{"compound": "RhTe(10-10) (P6_3/mmc)/HfS2(0001) (P-3m1) interface", "method": "r²SCAN+rVV10", "minimum interfacial distance [Å]": 3.31, "potential step due to the interface dipole [eV]": -0.46}
{"compound": "MgAg4In", "space_group": "C2/m", "method": "r2SCAN", "unscreened Drude ħω_p [eV]": 8.00, "minimum principal-axis bare plasma energy ħω_p,min [eV]": 7.81, "lowest plasmon energy [eV]": 7.81, "−ε′/ε″ (633 nm)": 1.2, "opaque-surface solar absorptance α_sol [%]": 20, "fraction of daylight transmitted by a 10-nm-thick film [%]": 31}
{"compound": "MgNi5As3", "space_group": "Cmcm", "method": "r2SCAN", "Vzz(Mg) [×10²¹ V/m²]": 0.95, "ηQ(Mg)": 0.83, "Mg NQCC (absolute value) [MHz]": 4.59, "highest zero-field quadrupole resonance frequency of the Mg nuclei [MHz]": 1.25}
{"compound": "PdAu14As", "space_group": "Amm2", "method": "r2SCAN", "formation energy from the elements [eV per atom]": 0.03}
{"compound": "Pd15AuBi4", "space_group": "P4/mmm", "method": "r2SCAN", "ρλ along the worst axis [×10⁻¹⁶ Ω m²]": 55.8}
{"compound": "Chevrel-phase Mo3S4", "system": "indium substituting for molybdenum, substitution level 1/12", "method": "r²SCAN+rVV10", "remark": "doubtful: it includes the strain energy of another functional's geometry", "energy of substitution [eV]": 2.30}
{"compound": "NpPd3", "space_group": "P6_3/mmc", "experiment": "NpPd3 (phase not stated): ordered moment = 2 μB (for Np)", "method": "optPBE-vdW", "DOS near EF (about ±0.4 eV) [states/eV per atom]": 2.090, "spin polarization around the Fermi energy [%]": 92.67, "largest atomic spin magnetic moment [Bohr magnetons]": 3.453}
{"compound": "Y5Tc2O12", "space_group": "C2/m", "method": "r2SCAN", "minimum Tc–O interatomic distance [Å]": 1.94, "minimum Y–O interatomic distance [Å]": 2.22}